Computed values

GGA-PBEsol run on TiSi (space group Cmmm) finished: volume of the unit cell = 56.61 Å³, number of formula units Z = 2, volume per atom = 14.15 Å³
GGA-PBE run on Na6MgO4 (space group P63mc) finished: volume of the unit cell (Z = 2) = 301.6 Å³
PET-OMat-S+D3(BJ) (machine-learned potential) run on CsLi2BiBr6 (space group R-3) finished: volume of the unit cell (hexagonal axes, Z = 3) = 1075 Å³
GGA-PBEsol run on CdHg4S4Se (space group R3m) finished: volume of the unit cell (hexagonal axes) = 776.8 Å³, number of atoms in the cell = 30
r2SCAN meta-GGA run on ErNiB4 (space group Pbam) finished: volume of the unit cell (Z = 4) = 225.6 Å³
r2SCAN+rVV10 run on Ta3Sb4 (space group I-43d) finished: volume of the unit cell (28 atoms) = 599.5 Å³
B3LYP run on CeRhAs (space group Pnma) finished: volume of the unit cell (12 atoms) = 268.6 Å³
PET-OMAD-S (machine-learned potential) run on YGa3Al2N6 (space group Cm) finished: volume of the unit cell = 288.1 Å³, number of formula units Z = 2
DFT-LDA run on Li2CaSi2O6 (space group R-3) finished: volume of the unit cell (hexagonal axes) = 369.7 Å³, number of formula units Z = 3
r2SCAN meta-GGA run on SrPtSe2 (space group P4/mbm) finished: volume of the unit cell (Z = 2) = 190.3 Å³
r2SCAN meta-GGA run on Nb6RhAl (space group Pm-3) finished: volume of the unit cell = 137.5 Å³, number of atoms in the cell = 8
r2SCAN+U run on NaBi2MnO6 (space group R3) finished: volume of the unit cell (hexagonal axes) = 389.4 Å³, number of atoms in the cell = 30
GGA-PBE run on cubic Tl2HfCl6 (space group Fm-3m) finished: volume of the unit cell = 1086 Å³, number of formula units Z = 4, volume per atom = 30.18 Å³
rVV10 run on SbCl2Br (space group P1) finished: volume of the unit cell (Z = 1) = 129.9 Å³
OFR2 run on HfTaNb2N4 (space group P4mm) finished: volume of the unit cell = 86.55 Å³, number of formula units Z = 1, volume per atom = 10.82 Å³
r2SCAN+rVV10 run on CaMnCl4 (space group P2/m) finished: volume of the unit cell (Z = 1) = 149.7 Å³